{"formula": "MgCdZn2O4", "sg": "P1, triclinic", "xc": "PBE+D3", "cell volume V [Å³]": 106.2, "number of formula units Z": 1, "volume per atom [Å³]": 13.28}
{"formula": "VNi2Si2", "sg": "I4/mmm", "xc": "r2SCAN+rVV10", "unit-cell volume [Å³]": 121.7, "number of atoms in the cell": 10}